At the MACE-MPA-0 (machine-learned potential) level, HfTa2CN2 (I4mm, no. 107) shows a unit cell volume (Z = 2) of 135.4 Å³.
According to PET-OMat-S (machine-learned potential), ZrIn2Ga (I4/mmm, no. 139) has a unit cell volume of 167.5 Å³, a number of formula units Z of 2 and a volume per atom of 20.94 Å³.
According to HSE, AlPN2 (Cc, no. 9) has a unit cell volume (16 atoms) of 207.2 Å³ and a volume per atom of 12.95 Å³.
According to GGA-PBEsol, Rh2ZnGe (P4/mmm, no. 123) has a unit cell volume of 53.72 Å³ and a number of atoms in the cell of 4.
According to OFR2, Sb2O2S (Pnnm, no. 58) has a unit cell volume (Z = 2) of 166.5 Å³ and a volume per atom of 16.65 Å³.
According to r2SCAN+U, Fr3NiCl5 (C2/m, no. 12) has a unit cell volume of 1296 Å³, a number of formula units Z of 4 and a volume per atom of 36.01 Å³.
At the rigid-ion Morse (force field) level, Al4GeSnO10 (Amm2, no. 38) shows a unit cell volume of 328.7 Å³ and a number of atoms in the cell of 32.
At the MACE-MPA-0 (machine-learned potential) level, PdIn2 (Fm-3m, no. 225) shows a unit cell volume of 271.6 Å³ and a number of atoms in the cell of 12.
At the r²SCAN level, Sr4MgZn3Ge4 (Pmm2, no. 25) shows a unit cell volume (12 atoms) of 302.1 Å³ and a volume per atom of 25.18 Å³.
According to r²SCAN, BaCa2(O2)3 (P-1, no. 2) has a unit cell volume of 123.7 Å³, a number of formula units Z of 1 and a volume per atom of 13.74 Å³.
At the r²SCAN level, Li2O2 (C2/m) shows a unit cell volume of 70.16 Å³, a number of atoms in the cell of 8 and a volume per atom of 8.770 Å³.
At the PET-OMat-S (machine-learned potential) level, NaH (Fm-3m, no. 225) shows a unit cell volume of 112.8 Å³ and a number of atoms in the cell of 8.
At the r²SCAN level, Mg3ZrO5 (Pca2_1, no. 29) shows a unit cell volume of 757.4 Å³ and a number of atoms in the cell of 72.
At the r2SCAN+rVV10 level, TlLuS2 (R3m) shows a unit cell volume (hexagonal axes, Z = 3) of 295.9 Å³.
According to r²SCAN, LaIrC2 (Amm2, no. 38) has a unit cell volume of 121.6 Å³ and a number of formula units Z of 2.
At the revPBE level, K3Ta2AsSe11 (Cc, no. 9) shows a unit cell volume of 2267 Å³ and a number of atoms in the cell of 68.
According to EAM (force field), Ag3NiAl4 (R3) has a unit cell volume (hexagonal axes) of 403.5 Å³ and a number of atoms in the cell of 24.
At the r²SCAN level, ZnBiO2I (I4mm) shows a unit cell volume of 198.8 Å³, a number of atoms in the cell of 10 and a volume per atom of 19.88 Å³.
According to r²SCAN, Li2SiP2 (P-4m2, no. 115) has a unit cell volume (Z = 1) of 79.25 Å³.
At the GGA-PBE level, MnRhSi (P-62m, no. 189) shows a unit cell volume of 124.6 Å³ and a number of formula units Z of 3.
At the EAM (force field) level, fcc Ti shows a unit cell volume of 71.73 Å³, a number of atoms in the cell of 4 and a volume per atom of 17.93 Å³.
According to rigid-ion Morse (force field), ZnSiO3 (Cm, no. 8) has a unit cell volume of 200.7 Å³ and a number of atoms in the cell of 20.
At the rVV10 level, ZrTiSe2Te2 (P3m1) shows a unit cell volume of 162.0 Å³ and a number of formula units Z of 1.
According to r²SCAN, ScAg3Hg2 (Amm2, no. 38) has a unit cell volume (24 atoms) of 461.3 Å³.